First-principles data

When BaWO4 (I41/a) is measured, the linear thermal expansion coefficient is 23 10⁻⁶/K (tetragonal, along c), the heat capacity is 133.8 J/(mol K) (298 K) and the standard entropy is 152 J/(mol K) (tetragonal). PET-OMAD-S (machine-learned potential) gives tetragonal barium tungstate (BaWO4) a min. optical phonon freq. at Γ (imag. as negative) of 58.48 cm⁻¹, a coefficient of linear expansion at 300 K averaged over the three principal axes of 12.20 ppm/K, a heat-capacity-weighted average of the mode Grüneisen parameters at 300 K of 1.111, a constant-pressure heat capacity at 300 K of 118.68 J/(mol K) and a 298.15 K entropy of 158.16 J/(mol K).